At the RPBE level, MgPd2Sn2 (010) (Pmmn) (remark: on (010), nearest to Mg and Pd) shows a DFT-RPBE CO2 dissociation barrier starting from the gas-phase molecule of 0.85 eV, a RPBE energy barrier for CO2 dissociation from the molecularly adsorbed state of 1.50 eV, a transition-state energy ETS for dissociative adsorption of CO2 with the RPBE functional of 0.85 eV and a RPBE dissociative adsorption energy of CO2 (adjacent fragments) of 0.13 eV.